Computed values

Formula & Symmetry & Method & Result \\
\hline
Ge2Pt2Y & C2/m, no. 12 & r²SCAN & Y 4d electron count per atom (filled states) 2.0; centroid of the occupied Y 4d PDOS (E_F = 0) -3.02 eV; Pt 5d electron count per atom (filled states) 9.0; centroid of the occupied Pt 5d PDOS (E_F = 0) -4.09 eV; Ge 4s electron count per atom (filled states) 1.4; centroid of the occupied Ge 4s PDOS (E_F = 0) -9.54 eV \\
NbCrGe & Pnma & r²SCAN & Nb 4d electron count per atom (filled states) 4.3; centroid of the occupied Nb 4d PDOS (E_F = 0) -2.49 eV; Cr 3d electron count per atom (filled states) 5.0; centroid of the occupied Cr 3d PDOS (E_F = 0) -2.26 eV; Ge 4s electron count per atom (filled states) 1.3; centroid of the occupied Ge 4s PDOS (E_F = 0) -9.83 eV \\
Ga4InLa2Pt3 & P-4m2, no. 115 & r²SCAN & La 5d electron count per atom (filled states) 2.0; centroid of the occupied La 5d PDOS (E_F = 0) -2.50 eV; La 4f electron count per atom (filled states) 0.2; centroid of the occupied La 4f PDOS (E_F = 0) -1.84 eV; Pt 5d electron count per atom (filled states) 8.9; centroid of the occupied Pt 5d PDOS (E_F = 0) -3.43 eV \\
Au5GaLa6 & Immm, no. 71 & r²SCAN & La 5d electron count per atom (filled states) 2.2; centroid of the occupied La 5d PDOS (E_F = 0) -2.38 eV; La 4f electron count per atom (filled states) 0.2; centroid of the occupied La 4f PDOS (E_F = 0) -1.90 eV; Au 5d electron count per atom (filled states) 9.6; centroid of the occupied Au 5d PDOS (E_F = 0) -4.88 eV \\
Au5Cr & Cm, no. 8 & r²SCAN & Cr 3d electron count per atom (filled states) 5.0; centroid of the occupied Cr 3d PDOS (E_F = 0) -1.60 eV; Au 5d electron count per atom (filled states) 9.7; centroid of the occupied Au 5d PDOS (E_F = 0) -4.43 eV \\
CaGe2IrLa & C2/m, no. 12 & r²SCAN & Ge 4s electron count per atom (filled states) 1.4; centroid of the occupied Ge 4s PDOS (E_F = 0) -8.55 eV; Ge 4p electron count per atom (filled states) 3.2; centroid of the occupied Ge 4p PDOS (E_F = 0) -2.49 eV \\
Ni3C (nickel carbide) & P6322, no. 182 & r²SCAN & Ni 3d electron count per atom (filled states) 8.7; centroid of the occupied Ni 3d PDOS (E_F = 0) -2.12 eV; C 2p electron count per atom (filled states) 3.5; centroid of the occupied C 2p PDOS (E_F = 0) -6.01 eV \\
Cu2Zn & Cmmm, no. 65 & r²SCAN & Cu 3d electron count per atom (filled states) 9.8; centroid of the occupied Cu 3d PDOS (E_F = 0) -3.25 eV; Zn 3d electron count per atom (filled states) 10; centroid of the occupied Zn 3d PDOS (E_F = 0) -7.76 eV \\